Simulation summary

## LiBaBi [P63/mmc]
DFT (PBEsol) results
cell volume (Z = 2): 192.6 Å³